Within DFT-PBEsol, Cu4As in I4/m, No. 87 is found to have a volume of 12.3 Å³/atom.

Within Boltzmann equation in r²SCAN+rVV10, MgBe4S5 in I-4, No. 82 (temperature: 300) is found to have a mean lattice thermal conductivity in r2SCAN with dispersion forces at 300 K of 34.5 W/(m K), a lattice thermal conductivity in its worst direction at 300 K by the Boltzmann equation in r2SCAN of 33.89 W/(m K), a ratio of the best direction's lattice thermal conductivity to the worst's at 300 K by the Boltzmann equation in r2SCAN of 1.03, a mean width of the phonons, as a share of their frequency, at 300 K by the Boltzmann equation in r2SCAN of 0.53 % and a share of the lattice thermal conductivity that is tunnelling between modes at 300 K by the Boltzmann equation in r2SCAN of 0.60 %.